## InGaY2N4 in R3m, uniaxial strain ε = +1.2% along [11-20]
PBEsol results
remark: doubtful
εs: 14

## TlCaTiBr6 in C2/c
r²SCAN+U+rVV10 shifted to the HSE06 gap results
RI at 589 nm (vibration direction 36° from a): 1.99
refractive index (589 nm, 36° from c): 2.01
refractive index at 589 nm for light polarized along b: 2.02

## Sc5Hf5Ge6 in Amm2
r2SCAN results
crystal elongation from the Wulff construction: 1.02
flatness of the crystal's equilibrium form: 1.22
weighted surface energy of the Wulff shape: 1.65 J/m^2
nanoparticle formation energy (size 5 nm): -0.557 eV atom⁻¹
sphericity Ψ of the equilibrium particle shape: 0.95

## MgOs2O6 in P4_2/mnm
HSE06 results
magnetic moment: 0.0 μB/atom

## NaMgNpCl6 in P-31c
HSE06 results
computed direct band gap: 3.97 eV

## FrAgH2 in Fd-3m
r²SCAN shifted to the HSE06 gap results
absorption threshold for vertical transitions at α = 10 μm⁻¹: 3.89 eV
linear absorption coefficient (direct transitions, 589 nm): 0.00 per μm
theoretical maximum power conversion efficiency of a 0.5 μm thick solar cell from direct absorption: 1.5 %

## LaRu2SiAs in I4mm, 2 GPa
MS-PBEl results
electronic density of states near the Fermi level (within about 0.2 eV): 0.418 states/eV per atom

## CaRhCu4 in F-43m
r2SCAN results
computed E_gap: 0.0 eV

## LiCrO2 in Fd-3m
r²SCAN+U results
average partial charge on lithium by Bader partitioning: 0.90 e
average partial charge on chromium by Bader partitioning: 1.81 e
average partial charge on oxygen by Bader partitioning: -1.36 e

## simple hexagonal graphite (C), atomically thin sheet, 2L
rev-vdW-DF2 results
cleavage energy Ecl: 0.3 J/m^2

## Sb2TeS2 in P2/c
optB86b-vdW results
computed E_gap: 0.1 eV

## ZnBeS2 in I-42d
r2SCAN results
remark: signs depend on the cell's orientation
ionic contribution to the clamped EO tensor element r63: -0.08 pm/V
ionic contribution to the clamped EO tensor element r41: 0.11 pm/V

## La2Mg15In2 in R-3m
r2SCAN results
average interband ε₂ between 800 and 2500 nm: 62

## Ba3Si2As4 in C2/c
HSE06 with spin-orbit coupling where it matters, over all directions results
conduction-band effective mass: 0.41 m0

## Ba4MnGa2S6F4 in Cmce
r2SCAN results
electric field gradient (EFG) Vzz at barium nuclei: 3.42 ×10²¹ V/m²
barium electric field gradient (EFG) asymmetry parameter: 0.84
magnitude of the Ba quadrupole coupling constant: 19.5 MHz
max. NQR freq. (Ba): 10.8 MHz
electric field gradient (EFG) Vzz at manganese nuclei: 1.18 ×10²¹ V/m²
manganese electric field gradient (EFG) asymmetry parameter: 0.78

## C9H9N5O3 in Cc
r²SCAN+rVV10 results
pressure derivative of the band gap: -157 meV/GPa
computed volume deformation potential of the band gap aV: 2.41 eV
computed slope of the minimum direct gap vs. ln(V/V0): 2.05 eV
modulus of hydrostatic compression: 15.3 GPa

## HfAg5 in C2/m
r2SCAN results
L* (CIELAB colour): 73
color coordinate a*: 3
CIELAB b*: 1
CIE 1976 a,b chroma: 3

## Dy3CrS6 in Pnnm
PBEsol+DMFT at 600 K with a fixed double counting, paramagnetic results
remark: 4f levels left out; 4f moments left out
DMFT spectral gap in the paramagnetic state: 1.0 eV
largest DMFT instantaneous local moment m_inst along the spin quantisation axis: 3.38 μB
maximum single-axis long-lived local moment of the paramagnetic phase from DMFT: 3.17 μB

## WMoO4 in I41md
r²SCAN+U results
volume per atom: 12 Å^3/atom

## BaO2 in C2/c
r2SCAN results
energy above the convex hull: 32 meV atom⁻¹
atomisation energy per atom: 4.63 eV atom⁻¹
crystallographic density Dx: 5.65 g/cm³
observed: BaO2 (tetragonal, I4/mmm): density 5.43 g/cm³

## triclinic CaGe2O5, Nb at the Ca position (Nb_Ca), with 16.7% niobium
r²SCAN+D3(BJ) results
remark: doubtful: the moment doesn't fit the electron count, so bands are partly filled on this k-mesh
total magnetization of the cell: 2.066 μB
maximum atom-resolved spin moment: 1.175 μB

## Ba2Ca2Zn in I4/mmm
r2SCAN results
electric field gradient (EFG) Vzz at zinc nuclei: 0.93 ×10²¹ V/m²
zinc electric field gradient (EFG) asymmetry parameter: 0.00
magnitude of the Zn quadrupole coupling constant: 2.76 MHz
max. NQR freq. (Zn): 0.827 MHz

## BaC4O4 in I4/mcm, (310) facet, O (out of CO2) termination above a half-occupied layer of Ba, CO (out of CO2) and C
r2SCAN results
E_surf: 0.5 J/m^2

## FrLiMoO4 in F-43m
r²SCAN+U results
conduction-band effective mass: 2.60 m0